Simulation summary

Formula  Space group  Functional  Calculated band gap [eV]
Ir5TiP  P4/mmm, tetragonal  LDA (VWN)  0.0